Task: estimate the PBE+U result for MgFeBO4 warwickite.
Answer: cell volume V (28 atoms) 277.5 Å³ and volume per atom 9.910 Å³

Q: What does r2SCAN give for Mg31ZnO32 (Pm-3m, no. 221)?
A: The cell volume V is 595.2 Å³, the number of formula units Z is 1 and the volume per atom is 9.300 Å³.

Q: What does PBEsol give for HfV3Ru4 (P4/mmm, no. 123)?
A: The cell volume V is 112.3 Å³, the number of atoms in the cell is 8 and the volume per atom is 14.03 Å³.

Task: estimate the HSE03+SOC result for L10 PdCd.
Answer: cell volume V (Z = 1) 34.25 Å³ and volume per atom 17.13 Å³

Task: estimate the LDA result for Mo3Ir3Ge2Si (P-6, no. 174).
Answer: cell volume V (Z = 1) 130.1 Å³

Q: What does r2SCAN+rVV10 give for C6H4CrErNO6 (P212121, no. 19)?
A: The cell volume V (76 atoms) is 851.2 Å³ and the volume per atom is 11.20 Å³.

Task: estimate the HSEsol result for mohite (Cu2SnS3).
Answer: cell volume V 470.4 Å³ and number of formula units Z 4

Q: What does PBEsol give for AgTaNbMo3 (Cmm2, no. 35)?
A: The cell volume V (12 atoms) is 195.7 Å³.

Task: estimate the PET-OMAD-S (machine-learned potential) result for LuPd3Au (P-1, no. 2).
Answer: cell volume V 166.5 Å³, number of atoms in the cell 10 and volume per atom 16.65 Å³

Task: estimate the r2SCAN result for Fe2P-type Mn2P (P-62m, no. 189).
Answer: cell volume V 112.0 Å³ and number of formula units Z 3

Task: estimate the PBEsol result for LaY3Hf4O14 (R-3m).
Answer: cell volume V (hexagonal axes, Z = 3) 859.6 Å³ and volume per atom 13.02 Å³

Q: What does PBEsol give for Rb5K3Th2Se8 (P1)?
A: The cell volume V is 687.6 Å³ and the number of atoms in the cell is 18.